compound & symmetry & method & intrinsic (phonon-limited) resistivity along the easy transport direction at 300 K [micro-ohm cm] & ρ_max/ρ_min over crystal directions & electron-phonon resistivity at 77 K in the Ziman approximation [micro-ohm cm] & phonon-limited (1/ρ)(dρ/dT) at T = 300 K [% per K] & Drude scattering time τ at 300 K [fs] & plasma frequency (PBEsol) [eV] \\
\hline
rhombohedral cesium potassium bromide CsK8Br & R3m, no. 160 & DFT (PBEsol) & 7.68 & 14.57 & 2.63 & 0.337 & 41.8 & 3.24 \\